First-principles data

Within MACE-MPA-0 (machine-learned potential), LaYAsSb (space group R3m) is found to have a conventional cell volume (hexagonal axes, Z = 3) of 357.8 Å³ and a volume per atom of 29.82 Å³.
SrZn3In (space group I4mm) was studied in r²SCAN, where its unit cell volume equals 220.4 Å³ and its number of formula units Z equals 2.